Calculated properties

Task: estimate the r²SCAN shifted to the HSE06 gap result for K$_{2}$BaIrO$_{5}$ (potassium barium iridium oxide) (Immm).
Answer: static index of refraction (electronic only) 2.30, optical dielectric constant 5.29, optical constant n at 589 nm 2.84, birefringence Δn at long wavelengths 0.252, birefringence value (Δn) at λ = 589 nm 0.929 and direct absorption onset at α = 1 μm⁻¹ 2.10 eV

Q: What does r²SCAN+rVV10 shifted to the HSE06 gap give for Sr3AsP (P21/c)?
A: The static index of refraction (electronic only) is 2.77, the optical dielectric constant is 7.68, the optical constant n at 589 nm is 3.50, the birefringence Δn at long wavelengths is 0.039, the birefringence value (Δn) at λ = 589 nm is 0.196 and the direct absorption onset at α = 1 μm⁻¹ is 1.47 eV.